[DFT (PBEsol)] CaMgZnSi2 (space group I-4m2): cell volume = 191.3 Å³, number of atoms in the cell = 10, volume per atom = 19.13 Å³